Calculated properties

## Pd2 Rh1 Sn3 Y3 (space group No. 189)
r²SCAN results
remark: metallic, and in good metals electrons carry most of the heat
bulk over shear modulus: 2.51
longitudinal sound speed: 4.50 km/s
transverse sound speed: 2.30 km/s
mean sound speed: 2.57 km/s
Debye temperature: 276 K
minimum lattice thermal conductivity: 0.66 W/(m K)

## Br6 Na1 Pu1 Rb2 (space group No. 14)
r2SCAN+rVV10 results
bulk over shear modulus: 2.65
longitudinal sound speed: 2.51 km/s
transverse sound speed: 1.26 km/s
mean sound speed: 1.41 km/s
Debye temperature: 129 K
minimum lattice thermal conductivity: 0.26 W/(m K)